1. KYSeS in C2/m: HSE (remark: doubtful: it includes the strain energy of another functional's geometry) energy of mixing from KYS2 and KYSe2 in the P-3m1 structure 6.969 meV/atom